Simulation summary

Task: estimate the r2SCAN result for SiO2 [P2/m, #10].
Answer: unit cell volume (12 atoms) 100.3 Å³

Task: estimate the rVV10 result for Ta3CN2 [R32].
Answer: unit cell volume (hexagonal axes) 204.3 Å³ and number of atoms in the cell 18